Calculated properties

Ruddlesden-Popper Sr3Mn2O7 was studied in r²SCAN+U, where its magnetic moment equals 0.00 μB per formula unit. Within DFT (PBEsol), the Fe-Hg compound Fe5Hg [Cmmm] (remark: another spin order may be lower) is found to have a total spin moment per formula unit of 12.37 μB.